Simulation summary

Ni4GaGe3 (Im-3m, cubic)
functional: optB86b-vdW
unit-cell volume: 202.6 Å³
number of formula units Z: 2

BAl2P2As (I-4m2, tetragonal)
functional: PBEsol+D3(BJ)
unit-cell volume: 211.0 Å³
number of formula units Z: 2

L21 Ru2FeSi
functional: r²SCAN
unit-cell volume (Z = 4): 202.6 Å³

MnFe2Pd3 (P4/mmm, tetragonal)
functional: r²SCAN
remark: not the ground state
unit-cell volume (6 atoms): 84.80 Å³

SnGe3O8 (Cmmm, orthorhombic)
functional: GGA-PBE
unit-cell volume: 258.2 Å³
number of atoms in the cell: 24

kesterite Li2CuPS4
functional: r²SCAN
unit-cell volume (Z = 2): 298.1 Å³

Li6FeCl8 (I4/mmm)
functional: r2SCAN+U
unit-cell volume: 539.7 Å³
number of atoms in the cell: 30

CrBiTe2 (R-3m)
functional: PET-OMat-S (machine-learned potential)
unit-cell volume (hexagonal axes): 363.3 Å³
number of formula units Z: 3

MoAs2 (molybdenum diarsenide) (C2/m, monoclinic)
functional: vdW-DF3-opt1
unit-cell volume (12 atoms): 203.4 Å³
volume per atom: 16.95 Å³

Li5PO (Pnma)
functional: r2SCAN+rVV10
unit-cell volume (28 atoms): 320.9 Å³

Ca5Y (P2/m)
functional: r²SCAN
unit-cell volume: 494.3 Å³
number of formula units Z: 2

TiAs2O6ClF (P3, trigonal)
functional: BEEF-vdW
unit-cell volume (Z = 1): 195.5 Å³

Rb2O (rubidium oxide) (R-3m, rhombohedral)
functional: GGA-PBE
unit-cell volume (hexagonal axes, Z = 3): 311.3 Å³

HgNiSe2 (I212121, orthorhombic)
functional: r2SCAN+rVV10
unit-cell volume (Z = 4): 376.2 Å³
volume per atom: 23.51 Å³

cubic aluminum phosphide
functional: PET-OMat-S+D3(BJ) (machine-learned potential)
unit-cell volume: 162.1 Å³
number of atoms in the cell: 8

BaSr2Mg6N6 (P-31m, trigonal)
functional: PET-OMat-S+D3(BJ) (machine-learned potential)
unit-cell volume: 221.5 Å³
number of atoms in the cell: 15
volume per atom: 14.76 Å³

rutile tungsten dioxide (P42/mnm, tetragonal)
functional: GGA-PBEsol
unit-cell volume (Z = 2): 66.04 Å³

Ge3C (P3m1)
functional: optB88-vdW
unit-cell volume (Z = 2): 157.8 Å³

Ni3Cu (Cmmm, orthorhombic)
functional: SevenNet-0 (machine-learned potential)
unit-cell volume (8 atoms): 88.61 Å³

Ba2La2NiTe2O12 (R-3, rhombohedral)
functional: r2SCAN+U
unit-cell volume (hexagonal axes): 779.8 Å³
number of formula units Z: 3

GaAl3P3As (P3m1, trigonal)
functional: GFN1-xTB (tight binding)
unit-cell volume: 173.4 Å³
number of formula units Z: 1

Al2Fe3Ge (R-3m, rhombohedral)
functional: GGA-PBEsol
remark: not the ground state
unit-cell volume (hexagonal axes, Z = 3): 226.6 Å³

In5Ga3Sb8 (R3m, rhombohedral)
functional: r²SCAN
unit-cell volume (hexagonal axes, 48 atoms): 1577 Å³
volume per atom: 32.85 Å³

HgPt2I6 (P1, triclinic)
functional: r2SCAN+rVV10
unit-cell volume: 606.6 Å³
number of formula units Z: 2
volume per atom: 33.70 Å³